Computed values

crystal; space group; system; functional; remark; heat of formation [eV atom⁻¹]; measured
Lu4IrAu3; Pmm2, #25; spin-restricted; r²SCAN; -; -0.94; -
barium difluoride; Cmc21, #36; -; r2SCAN+rVV10; -; -4.15; BaF2 (Fm-3m): formation enthalpy = -1207.1 kJ/mol (298 K)
rock-salt ZnTe; Fm-3m; -; optB86b-vdW; -; -0.18; ZnTe (F-43m): formation enthalpy = -28.5 kcal/mol (298 K)
Ge2Si; I41/amd, #141; -; r²SCAN; -; 0.02; -
dilithium sulfide; P-62m, #189; -; r²SCAN; -; -1.44; Li2S (Fm-3m): formation enthalpy = -441.4 kJ/mol (298.15 K)
MgZnO2; R-3m, #166; -; SevenNet-0 (machine-learned potential); -; -2.04; -
MgCd2Zn3Se6; P31m, #157; -; PBE; doubtful: the cell isn't fully relaxed; -0.75; -
Hf2Ag; I4/mmm; -; PBE; -; -0.12; -
LiV2O4 spinel; -; relaxed from Imma; vdW-DF; -; -2.58; -
Y2Ni3Zn14; R-3m, #166; -; r²SCAN; -; -0.35; -
PbLa2Mo4O16; C2, #5; -; r²SCAN; -; -2.53; -
Cu2ScGaO4; R-3m, #166; (2,2) superlattice; r²SCAN; -; -2.05; -
Na3H3Se2S; P3m1, #156; -; r2SCAN+rVV10; -; -0.74; -
KNaWO4; I-4; -; HSE06; -; -2.15; -
Mg5PbBi2; I-4m2, #119; -; r²SCAN; -; -0.26; -
TiNbCo6; P4/mmm, #123; -; PBE; -; -0.22; -